Computed values

Q: What does DFT (r2SCAN) give for hexagonal Y5Sc (#189)?
A: The Y 4d partial density of states at the Fermi level per eV per Y atom is 0.67 and the Sc 3d partial density of states at the Fermi level per eV per Sc atom is 0.76.